DFT results

| Crystal | Space group | Theory | Result |
|---|---|---|---|
| MgCd(NO2)4·2H2O | C2/c | r²SCAN | electron mass (at 7° from the normal to the ab plane) 9.7 m_e; electron mass (at 7° from a) 12 m_e; electron mass (along b) 19 m_e |
| Rb3La2CeO6 | C2/m | r²SCAN+U | electron mass (normal to the ab plane) 0.64 m_e; electron mass (along a) 0.74 m_e; electron mass (along b) 0.74 m_e |
| Zn2(O2)F4 | C2/m | r²SCAN+rVV10 | electron mass (along a) 3.0 m_e; electron mass (along b) 6.8 m_e |
| K2BiInBr6 | R3 | r²SCAN+rVV10 | electron mass (in the ab plane) 0.93 m_e; electron mass (along c) 0.71 m_e |
| Sr3CaPu2N6 | C2/m | r²SCAN | electron mass (at 3° from a) 4.5 m_e; electron mass (along b) 5.9 m_e; electron mass (at 3° from the normal to the ab plane) 7.0 m_e |
| Li4V(BO3)2 | Pnnm | r²SCAN+U | electron mass (along c) 0.43 m_e; electron mass (along b) 0.81 m_e; electron mass (along a) 0.83 m_e |
| Dy5Tc2O12 | C2/m | r²SCAN | electron mass (along b) 14 m_e; electron mass (at 6° from a) 20 m_e; electron mass (at 6° from the normal to the ab plane) 33 m_e |
| NaMnBrCl2 | Cmcm | r²SCAN+U | electron mass (along a) 0.75 m_e; electron mass (along b) 5.3 m_e |
| IrTlPbH6 | P3m1 | r²SCAN | electron mass (in the ab plane) 0.79 m_e; electron mass (along c) 1.3 m_e |
| Rb2TaBr4Cl2 | C2/m | r²SCAN+rVV10 | electron mass (at 10° from a) 2.7 m_e; electron mass (at 10° from the normal to the ab plane) 5.2 m_e; electron mass (along b) 7.3 m_e |
| Mg2HgCdS4 | I-42m | r²SCAN | electron mass (in the ab plane) 0.22 m_e; electron mass (along c) 0.25 m_e |
| LuTaO4 | I41/a | r²SCAN | electron mass (in the ab plane) 2.1 m_e; electron mass (along c) 21 m_e |
| NdOBr | P4/nmm | r²SCAN | electron mass (in the ab plane) 0.96 m_e; electron mass (along c) 0.96 m_e |
| La2GeTe | R3m | r²SCAN+rVV10 | electron mass (in the ab plane) 0.17 m_e; electron mass (along c) 0.41 m_e |
| CrVS3 | R-3 | r²SCAN | electron mass (in the ab plane) 5.1 m_e; electron mass (along c) 2.7 m_e |
| NaCa2ReN4 | Pmn21 | r²SCAN | electron mass (along b) 1.7 m_e; electron mass (along c) 2.2 m_e; electron mass (along a) 5.1 m_e |
| CsRbNpBr6 | P-31c | r²SCAN+rVV10 | electron mass (along c) 31 m_e |
| NdYBr5 | P21/m | r²SCAN+rVV10 | electron mass (along b) 0.85 m_e; electron mass (at 2° from a) 2.2 m_e; electron mass (at 2° from the normal to the ab plane) 10 m_e |
| NaAlVF6 | P-31c | r²SCAN+U | electron mass (in the ab plane) 0.58 m_e; electron mass (along c) 0.61 m_e |
| Ti2OF5 | P3221 | r²SCAN+U | electron mass (in the ab plane) 2.4 m_e; electron mass (along c) 3.3 m_e |
| Cs2Pa2S5 | Cmce | r²SCAN+rVV10 | electron mass (along c) 5.0 m_e; electron mass (along b) 5.3 m_e; electron mass (along a) 22 m_e |
| Ag2Hg2US6 | C2/m | r²SCAN+rVV10 | electron mass (at 12° from c) 39 m_e |
| Mn3Fe3(PO4)4 | P21 | r²SCAN+U | electron mass (at 18° from a) 0.54 m_e; electron mass (at 18° from the normal to the ab plane) 0.65 m_e; electron mass (along b) 0.88 m_e |
| CsPuMo2O8 | P-3m1 | r²SCAN | electron mass (in the ab plane) 3.8 m_e |